We ran r2SCAN+rVV10 on K2GeCl6 in P-3m1 and found that its unit cell volume (Z = 1) is 227.8 Å³.

When P in P2/m is calculated with rVV10, the unit cell volume is 83.44 Å³ and the number of atoms in the cell is 4.

When Sc2BC2 in No. 139 is calculated with GGA-PBEsol, the unit cell volume is 115.3 Å³, the number of atoms in the cell is 10 and the volume per atom is 11.53 Å³.

We ran r²SCAN on K3Ir2O6 in R-3 and found that its volume of the conventional unit cell (hexagonal axes, 66 atoms) is 1073 Å³ and its volume per atom is 16.26 Å³.

We ran HSE12 on Fr2RbBiH5F in I4mm and found that its cell volume (Z = 2) is 494.2 Å³ and its volume per atom is 24.71 Å³.

When ThCoGa in No. 12 is calculated with r²SCAN, the cell volume (12 atoms) is 230.5 Å³ and the volume per atom is 19.21 Å³.

We ran LDA on L12 Ni3Sn and found that its conventional cell volume (Z = 1) is 48.33 Å³.

We ran HSE on MgAuAl in No. 216 and found that its volume of the unit cell is 239.5 Å³ and its number of formula units Z is 4.